crystal; space group; case; method; remark; magnetization M [μB per atom]; observed
Sr8CaMg2; C2/m; -; DFT (r2SCAN); -; 0.08; -
MgNdCo2P2; P-3m1; -; PBEsol+SOC; -; 0.55; -
iron diboride; P6/mmm; keeping the MoB2 lattice; hybrid DFT (HSE06); -; 1.21; -
MoMnGaC; P-6m2; -; DFT (r2SCAN); -; 0.00; -
Rb2(NH2)Cl; R-3m; -; r2SCAN+rVV10; -; 0.00; -
CsSb5Te8; C2/m; -; r2SCAN+rVV10; -; 0.00; -
Ti2AgAu; P2/m; 2/2 superlattice; DFT (LDA); doubtful: the result may owe much to the strain of another method's geometry; 0.28; -
Bi3MnSe6; P21/m; -; r2SCAN+rVV10; -; 0.40; -
Cu2RhIrRe2S8; I-4; -; hybrid DFT (HSE06); -; 0.00; -
cubic lanthanum ferrite; Pm-3m; -; r2SCAN+rVV10; -; 0.83; LaFeO3 (orthorhombic perovskite, Pnma): saturation moment per atom 0.0088 μB (single crystal, in a saturating field, weak ferromagnetic moment of canted antiferromagnet)
LaCrOSe2; C2/m; -; DFT (r2SCAN); -; 0.00; -
ilmenite-type sodium manganese trichloride(10-11) surface; -; d_slab = 16.2 Å; hybrid DFT (HSE06); -; 1.00; -
MgCoRh2C; P4/mmm; -; DFT (r2SCAN); -; 0.00; -
Rb3Ba2PuO6; C2/m; -; DFT (r2SCAN); -; 0.00; -
ordered MnI2.5Br0.5; Pm; -; r2SCAN+U+rVV10; -; 0.00; -
WIrCo2; Cmcm; -; hybrid DFT (HSE06); -; 0.54; -
Bi2(CO3)F4; Ama2; -; rev-vdW-DF2; -; 0.00; -
Cs2PuI4Br2; C2/m; -; r2SCAN+rVV10; -; 0.00; -
VS2Br2; P-1; -; r2SCAN+rVV10; -; 0.00; -
GdBi3O6; Cm; -; r2SCAN+rVV10; the magnetic order is undecided; 0.00; -
KCu2NbSe4; Ama2; -; r2SCAN+rVV10; -; 0.00; -
Ag4Bi4O4S5; I4/mmm; -; r2SCAN+rVV10; -; 0.00; -
ordered Sr2Mo0.5W0.5O4; Cmmm; -; DFT (r2SCAN); -; 0.14; -
KMoBr6; R-3m; -; PBEsol+SOC; -; 0.12; -
YCuNiS4; Cm; -; r2SCAN+rVV10; -; 0.00; -
Nd3AlGe3; Cmcm; -; DFT (r2SCAN); 4f moments left out; 0.00; -
TaNb6Ru5; Cmmm; -; DFT (r2SCAN); -; 0.04; -
AgMnInCl6; P4_2nm; -; r2SCAN+U; -; 0.00; -
TeSeO4; Cc; -; r2SCAN+rVV10; -; 0.00; -
SrMg2H6; P4/mmm; -; DFT (r2SCAN); -; 0.00; -
Li3SbNi2O6(010) surface; C2/m; d_slab = 13.4 Å; DFT (PBEsol); -; 0.33; -
Bi2MnO4; P2_1/c; -; r2SCAN+U; -; 0.00; -